formula, symmetry, case, method, remark, result
tetragonal ZnRh3Ag2, P4/mmm, -, v2-sregTM, -, DOS within ~0.2 eV of E_F 1.309 states/eV per atom; spin polarisation near the Fermi level -27.65 %; maximum spin magnetic moment on a single atom 0.766 μB
trigonal Hf2Se3Te, P3m1, -1.5% [1-100] uniaxial strain, rVV10, -, DOS within ~0.2 eV of E_F 0.205 states/eV per atom; E(ε) − E(0) 1.773 meV/atom; axial stress under uniaxial loading (tensile positive) -1.284 GPa
tetragonal Al5CoPt4, P4/mmm, -, DFT-HSE06, -, DOS within ~0.2 eV of E_F 0.258 states/eV per atom; spin polarisation near the Fermi level 1.77 %; maximum spin magnetic moment on a single atom 1.499 μB
orthorhombic Y4AsBiSb2, Cmmm, (001) in-plane biaxial strain of -1.2%, DFT-PBEsol, -, DOS within ~0.2 eV of E_F 0.161 states/eV per atom; E(ε) − E(0) 3.322 meV/atom; mean in-plane stress (negative in compression) -1.629 GPa
cubic SnFe2Ti, Fm-3m, lattice parameters set to TiRu2Sn values, v2-sregTM, doubtful, DOS within ~0.2 eV of E_F 1.266 states/eV per atom; ⟨v_F⟩ 1.910 10⁵ m/s; spin polarisation near the Fermi level -53.92 %; maximum spin magnetic moment on a single atom 2.027 μB
BaZnSi, P-6m2, -, optB88-vdW, -, DOS within ~0.2 eV of E_F 0.513 states/eV per atom; ⟨v_F⟩ 1.937 10⁵ m/s
Hf3FeIr2, P4/mmm, +1.2% biaxial strain in the (001) plane, DFT (LDA), doubtful, DOS within ~0.2 eV of E_F 0.755 states/eV per atom
cubic AgW, Pm-3m, P = 6 GPa, r²SCAN+SOC, -, DOS within ~0.2 eV of E_F 1.148 states/eV per atom; ⟨v_F⟩ 3.709 10⁵ m/s
HfZr2MoC4, R3m, "(11-20) surface, 4.8 Å film", BLYP, doubtful, DOS within ~0.2 eV of E_F 0.520 states/eV per atom
tetragonal Cu3SbTe4, I-42m, -, r²SCAN+SOC, -, DOS within ~0.2 eV of E_F 0.273 states/eV per atom
LuCuIn3, I4mm, -, r²SCAN+SOC, -, DOS within ~0.2 eV of E_F 0.215 states/eV per atom
tetragonal Ti3HfN2, P4mm, -, r²SCAN+SOC, -, DOS within ~0.2 eV of E_F 0.460 states/eV per atom
monoclinic Sn2GeSi, Cm, -, rSCAN, -, DOS within ~0.2 eV of E_F 0.367 states/eV per atom
tetragonal Ru2NpSi2, I4/mmm, -, DFT-PBEsol, -, DOS within ~0.2 eV of E_F 2.109 states/eV per atom; spin polarisation near the Fermi level 74.52 %; polycrystalline shear modulus in the Voigt-Reuss-Hill approximation 56.77 GPa; modulus of elasticity (Hill average) 153.6 GPa; elastic modulus C11 221.7 GPa; elastic modulus C12 185.8 GPa
tetragonal Al4FeSc2Si2, I4/mmm, -, vdW-DF-cx, -, DOS within ~0.2 eV of E_F 0.457 states/eV per atom
tetragonal Al2GaPtCa, I4mm, -, DFT-PBEsol, -, DOS within ~0.2 eV of E_F 0.403 states/eV per atom; polycrystalline shear modulus in the Voigt-Reuss-Hill approximation 36.79 GPa; modulus of elasticity (Hill average) 96.64 GPa; elastic modulus C11 124.0 GPa; elastic modulus C12 48.94 GPa; elastic modulus C13 74.29 GPa
Au2Cu2SnSb, I4mm, +1% biaxial strain in the (001) plane, r²SCAN+SOC, -, DOS within ~0.2 eV of E_F 0.280 states/eV per atom
ScNi2B2C (scandium nickel borocarbide), -, "slab model of the (100) surface, ~8 Å thick, indexed on the ordered crystal's axes, outermost Ni replaced by Pd", DFT-HSE06, -, DOS within ~0.2 eV of E_F 0.398 states/eV per atom
tetragonal CoCr8, I4/mmm, "+2.4% [100] uniaxial strain, lateral dimensions fixed", DFT-r2SCAN, doubtful, DOS within ~0.2 eV of E_F 0.776 states/eV per atom; spin polarisation near the Fermi level 17.42 %; maximum spin magnetic moment on a single atom 1.737 μB; E(ε) − E(0) 7.623 meV/atom; axial stress under uniaxial loading (tensile positive) 8.537 GPa
Hf5C4O, R-3m, -, HSE12, -, DOS within ~0.2 eV of E_F 0.223 states/eV per atom
rhombohedral Mo3W4, R-3m, (0001) in-plane biaxial strain of -1.2%, DFT-r2SCAN, -, DOS within ~0.2 eV of E_F 0.466 states/eV per atom; E(ε) − E(0) 7.324 meV/atom; mean in-plane stress (negative in compression) -6.226 GPa
tetragonal Zn2YGe, P4/mmm, (001) in-plane biaxial strain of +1.6%, r²SCAN+rVV10, -, DOS within ~0.2 eV of E_F 0.272 states/eV per atom; ⟨v_F⟩ 9.625 10⁵ m/s
monoclinic Ti2TaHfN2, Pm, -, DFT-HSE06, -, DOS within ~0.2 eV of E_F 0.329 states/eV per atom
trigonal Mo4Hf5, P-3m1, -, DFT-PBEsol, -, DOS within ~0.2 eV of E_F 1.156 states/eV per atom; polycrystalline shear modulus in the Voigt-Reuss-Hill approximation 53.43 GPa; modulus of elasticity (Hill average) 143.7 GPa; elastic modulus C11 225.0 GPa; elastic modulus C12 114.9 GPa; elastic modulus C13 117.1 GPa
In5N2PAs2, R3m, +2.4% biaxial strain in the (0001) plane, DFT-HSE06, -, DOS within ~0.2 eV of E_F 0.058 states/eV per atom; E(ε) − E(0) 10.44 meV/atom; mean in-plane stress (negative in compression) 3.071 GPa
hexagonal AuTi4AsC2, P-6m2, lattice parameters set to Ti4AuAsN2 values, DFT-r2SCAN, -, DOS within ~0.2 eV of E_F 0.653 states/eV per atom
cubic SnAlV6, Pm-3, -, DFT-HSE06, -, DOS within ~0.2 eV of E_F 1.232 states/eV per atom
orthorhombic copper germanium selenide, -, (010) in-plane biaxial strain of -1%, TM, -, DOS within ~0.2 eV of E_F 0.125 states/eV per atom
orthorhombic Pt3CoSc4, Pmm2, -, DFT-PBEsol, -, DOS within ~0.2 eV of E_F 0.818 states/eV per atom; spin polarisation near the Fermi level -0.30 %
monoclinic TaHfS2Se2, C2/m, (100) in-plane biaxial strain of -2.25%, DFT (LDA), -, DOS within ~0.2 eV of E_F 0.343 states/eV per atom
tetragonal CuTa2, I4/mmm, lattice parameters set to Ta2Pt values, AM05, -, DOS within ~0.2 eV of E_F 0.777 states/eV per atom; ⟨v_F⟩ 4.602 10⁵ m/s
Nb2V2C3, C2/m, "(001) surface, 10.0 Å film", HSE03, -, DOS within ~0.2 eV of E_F 0.400 states/eV per atom